DFT results

DFT (PBE) predicts that InAlPSb in #156 has an E_form of -0.15 eV/atom. DFT-LDA predicts that SbB2N3 in #167 (remark: doubtful: it includes the strain energy of another functional's geometry) has an E_form of -0.40 eV/atom. r2SCAN meta-GGA gives Li2CuSiP in #25 an E_form of 0.06 eV/atom. r2SCAN meta-GGA predicts that SrIr2GeSi in I4mm has a magnetic moment per atom of 0.00 μB per atom. r²SCAN, averaged at 300 K gives YCuSeS in P3m1 an avg. mh* of 0.71 m₀. an independent-particle absorption spectrum (r²SCAN+rVV10, shifted to HSE06's gap) gives Hg4SbF5 in #5 a 589 nm birefringence of 1.413, a 589 nm refractive index of 2.83 and a calculated energy of the absorption threshold above the fundamental gap of 0.06 eV. r2SCAN meta-GGA predicts that Ba3ZrO5 (barium zirconium oxide) in #38 has a density of 5.92 g/cm^3, a ΔE vs. competing phases of 15 meV per atom and an energy of cohesion of 6.12 eV/atom. r²SCAN+U predicts that Li2Co2(PO4)(P2O7) in #1 has a density of 3.01 g/cm^3. DFT (PBEsol) predicts that GaAlSb2 (gallium aluminum antimonide) in #115 (+2.4% (001) biaxial strain) has a Voigt–Reuss–Hill shear modulus of 29.30 GPa, a Young's modulus (Voigt–Reuss–Hill average) of 72.86 GPa, an elastic constant C11 of 88.94 GPa, an elastic constant C12 of 18.60 GPa and an elastic constant C13 of 35.57 GPa. r²SCAN+rVV10 gives GeBrF in #4 a cell volume per atom of 24.0 Å^3/atom. PBE+D3(BJ) gives a two-dimensional crystal of HfTaS2Se2 in #10 (number of layers: 1) a calculated energy gap of 0.00 eV. DFT (PBEsol) predicts that CdAs2O6 in #162 (under uniaxial strain of +1.5% in the [0001] direction) has an average lateral strain of -0.235 %.